Simulation summary

Compound  Symmetry  System  Theory  Longitudinal modulus C_L as entered in AMSET [GPa]
orthorhombic HfGeTe4  Cmc2_1, No. 36  temperature: 600, bands: hse06, carriers: holes, doping: 19  strained cells' stresses (r2SCAN+rVV10)  57